Calculated properties

Crystal	Space group	Functional	Result
Ag2Al	Cm	r²SCAN	volume of the conventional unit cell (Z = 4) 199.0 Å³
orthorhombic ordered Ge0.2Si0.8C	Imm2, no. 44	GGA-PBEsol	volume of the conventional unit cell (20 atoms) 212.7 Å³; volume per atom 10.63 Å³